Q: What does r2SCAN+rVV10 with dielectric-dependent hybrid r2SCAN band edges give for F-43m InAs(100) on I-42d CuInTe2(001), fit 2 (remark: not checked against measurements)?
A: The valence-band edge of InAs above that of CuInTe2 is -0.59 eV and the conduction-band edge of InAs above that of CuInTe2 is -1.08 eV.